Computed values

PdIrZr4 (Cmmm)
functional: r2SCAN
real part of the dielectric constant at a wavelength of 633 nm: -3.6
imaginary part of the dielectric function at 633 nm: 25

Al2FeMn (I4/mmm)
functional: r2SCAN
real part of the dielectric constant at a wavelength of 633 nm: 2.5
imaginary part of the dielectric function at 633 nm: 22

Mg6PtZn5 (P2/m)
functional: r2SCAN
real part of the dielectric constant at a wavelength of 633 nm: -30
imaginary part of the dielectric function at 633 nm: 16

InZn2Pd5Ca2 (P4/mbm)
functional: r2SCAN
real part of the dielectric constant at a wavelength of 633 nm: -8.2
imaginary part of the dielectric function at 633 nm: 12

La3CuAl (C2/m)
functional: r2SCAN
real part of the dielectric constant at a wavelength of 633 nm: -6.6
imaginary part of the dielectric function at 633 nm: 21

NiFe2 (Cmcm)
functional: r2SCAN
real part of the dielectric constant at a wavelength of 633 nm: -3.3
imaginary part of the dielectric function at 633 nm: 19

Zn7AuSr2 (P-4m2)
functional: r2SCAN
real part of the dielectric constant at a wavelength of 633 nm: -17
imaginary part of the dielectric function at 633 nm: 14

TlAu3Cs2 (Pmma)
functional: r2SCAN
real part of the dielectric constant at a wavelength of 633 nm: 2.3
imaginary part of the dielectric function at 633 nm: 18

AgCa (Pm-3m)
functional: r2SCAN
real part of the dielectric constant at a wavelength of 633 nm: -10
imaginary part of the dielectric function at 633 nm: 8.9

Sn2RuY2 (Ibam)
functional: r2SCAN
real part of the dielectric constant at a wavelength of 633 nm: 1.4
imaginary part of the dielectric function at 633 nm: 14

AlPt7Ca2P3 (I-4m2)
functional: r2SCAN
real part of the dielectric constant at a wavelength of 633 nm: 0.13
imaginary part of the dielectric function at 633 nm: 22

Sn8IrCa2 (P4/mmm)
functional: r2SCAN
real part of the dielectric constant at a wavelength of 633 nm: -16
imaginary part of the dielectric function at 633 nm: 28

Sc3Mg2Ag4 (P-3m1)
functional: r2SCAN
real part of the dielectric constant at a wavelength of 633 nm: -5.3
imaginary part of the dielectric function at 633 nm: 12

Al2Ga9Ag (C2/m)
functional: r2SCAN
real part of the dielectric constant at a wavelength of 633 nm: -35
imaginary part of the dielectric function at 633 nm: 36

Pd2CeP2 (I4/mmm)
functional: r2SCAN
real part of the dielectric constant at a wavelength of 633 nm: 0.99
imaginary part of the dielectric function at 633 nm: 16

Sr2Ca3Pd2 (C2/m)
functional: r2SCAN
real part of the dielectric constant at a wavelength of 633 nm: -8.4
imaginary part of the dielectric function at 633 nm: 7.8

Zn4Pt3MgSr2 (P-4m2)
functional: r2SCAN
real part of the dielectric constant at a wavelength of 633 nm: -10
imaginary part of the dielectric function at 633 nm: 18

Au2Pd (C2/m)
functional: r2SCAN
real part of the dielectric constant at a wavelength of 633 nm: -6.5
imaginary part of the dielectric function at 633 nm: 16

AgCu10La (Pmmm)
functional: r2SCAN
real part of the dielectric constant at a wavelength of 633 nm: -9.7
imaginary part of the dielectric function at 633 nm: 15

SnInZr6 (P-6m2)
functional: r2SCAN
real part of the dielectric constant at a wavelength of 633 nm: 0.40
imaginary part of the dielectric function at 633 nm: 21

SnAgPd6 (P4/mmm)
functional: r2SCAN
real part of the dielectric constant at a wavelength of 633 nm: -7.8
imaginary part of the dielectric function at 633 nm: 19

Au5PdSc6 (Cmmm)
functional: r2SCAN
real part of the dielectric constant at a wavelength of 633 nm: -3.6
imaginary part of the dielectric function at 633 nm: 5.2

SnAgRh2 (Fm-3m)
functional: r2SCAN
real part of the dielectric constant at a wavelength of 633 nm: -5.5
imaginary part of the dielectric function at 633 nm: 18

WMo (Cmme)
functional: r2SCAN
real part of the dielectric constant at a wavelength of 633 nm: 4.7
imaginary part of the dielectric function at 633 nm: 30